Simulation summary

When hexagonal Co5Y (P6/mmm) is calculated with r2SCAN meta-GGA, the unit-cell volume (Z = 1) is 82.39 Å³ and the volume per atom is 13.73 Å³.
When rhombohedral CaCl6Na2Pb (R3) is calculated with vdW-DF3-opt1, the unit-cell volume (hexagonal axes) is 798.6 Å³ and the number of atoms in the cell is 30.
When LuCoGaO4 (R3m) is calculated with r2SCAN+U, the unit-cell volume (hexagonal axes, 21 atoms) is 251.8 Å³ and the volume per atom is 11.99 Å³.
We ran r2SCAN meta-GGA on rhombohedral HfN2Ti (R-3m) and found that its unit-cell volume (hexagonal axes) is 127.4 Å³, its number of formula units Z is 3 and its volume per atom is 10.62 Å³.
We ran DFT-LDA on NiSb (F-43m) and found that its unit-cell volume (8 atoms) is 172.8 Å³.
When orthorhombic BiCa2MgSb (Cmc21) is calculated with r2SCAN+D4, the unit-cell volume is 603.6 Å³, the number of formula units Z is 4 and the volume per atom is 30.18 Å³.
When tetragonal CoCu3Ni4 (P4/mmm) is calculated with DFT (PBEsol), the unit-cell volume (Z = 1) is 85.36 Å³.
When rhombohedral P2STe2 (R-3m) is calculated with r2SCAN+D3(BJ), the unit-cell volume (hexagonal axes, Z = 3) is 346.0 Å³ and the volume per atom is 23.07 Å³.